Calculated properties

formula & symmetry & functional & result \\
\hline
Sc$_{2}$InAl$_{2}$GaN$_{6}$ & Pm & r2SCAN+D3(BJ)-ATM & cell volume V 122.0 Å³; number of formula units Z 1 \\
ordered Hf$_{0.25}$Ti$_{0.75}$O$_{2}$ & C222 & MACE-MPA-0 (machine-learned potential) & cell volume V (24 atoms) 297.5 Å³; volume per atom 12.40 Å³ \\
In4NP2As & R3m & PET-OMat-S+D3(BJ) (machine-learned potential) & cell volume V (hexagonal axes, Z = 3) 568.3 Å³; volume per atom 23.68 Å³ \\
CrSnSeO$_{4}$ & P1 & r2SCAN+U+rVV10 & cell volume V (Z = 8) 757.7 Å³ \\
Au$_{3}$In$_{2}$GaSb$_{2}$ & Pmm2 & DFT (PBE) & cell volume V (Z = 1) 201.9 Å³; volume per atom 25.24 Å³ \\
BiSb3Se2Te4 & Pm & r2SCAN+D3(BJ) & cell volume V 314.3 Å³; number of formula units Z 1 \\
BaGa$_{5}$ & P6/mmm & DFT (PBE) & cell volume V 139.2 Å³; number of formula units Z 1; volume per atom 23.19 Å³ \\
barium yttrium oxide & Cmcm & r2SCAN meta-GGA & cell volume V (28 atoms) 442.5 Å³; volume per atom 15.80 Å³ \\
Ir$_{2}$InCd & P4/mmm & DFT (PBEsol) & cell volume V (Z = 1) 65.28 Å³ \\
Ca$_{2}$CuFeO$_{3}$S & P4/nmm & DFT (PBEsol) & cell volume V 207.4 Å³; number of formula units Z 2 \\
full-Heusler TaRu$_{2}$Al & - & SCAN & cell volume V (Z = 4) 229.2 Å³; volume per atom 14.32 Å³ \\
Sc$_{6}$P$_{3}$TeSe$_{2}$ & C2/m & r2SCAN+D3(BJ)-ATM+SOC & cell volume V (Z = 2) 482.7 Å³; volume per atom 20.11 Å³ \\